Simulation summary

AsN9 (space group R-3, no. 148), lattice fixed to that of SbN9 by r2SCAN+rVV10 → hole effective mass (harmonic mean over directions) 2.404 m_e
C20H16Cl4Cu4P4 (space group P-1) by r2SCAN+rVV10 (remark: doubtful) → hole effective mass (harmonic mean over directions) 5.773 m_e